compound, symmetry, theory, remark, result
SnPtCoAu, F-43m, DFT-PBE, -, volume of the conventional unit cell (16 atoms) 267.5 Å³
Al3CuO6, P-1, DFT-r2SCAN, -, volume of the unit cell 178.0 Å³; number of atoms in the cell 20
Ni5Pt3Ge2Si2, P3m1, DFT-r2SCAN, -, unit cell volume (Z = 1) 159.0 Å³
CoFeMn, I4mm, DFT-PBE, doubtful, volume of the conventional unit cell (Z = 2) 64.80 Å³